DFT results

(NH4)2VO(P2O7) (P4bm)
functional: r2SCAN+U+rVV10
maximum spin moment within an atomic sphere: 0.71 μB
average spin splitting in the highest 1 eV of occupied states: 0.000 eV
mean spin-splitting energy over the first 1 eV of the unoccupied bands: 0.001 eV
ΔE (lowest non-altermagnetic order minus lowest altermagnetic order): 0.0 meV per magnetic atom

KCmGeSe4 (P21)
functional: r2SCAN+rVV10
maximum spin moment within an atomic sphere: 6.79 μB
average spin splitting in the highest 1 eV of occupied states: 0.022 eV
mean spin-splitting energy over the first 1 eV of the unoccupied bands: 0.008 eV
ΔE (lowest non-altermagnetic order minus lowest altermagnetic order): -0.2 meV per magnetic atom

CaCu2F6 (C2/m)
functional: r2SCAN+U
maximum spin moment within an atomic sphere: 0.80 μB

NaTlWCl6 (P-31c)
functional: r2SCAN+U+rVV10
maximum spin moment within an atomic sphere: 1.27 μB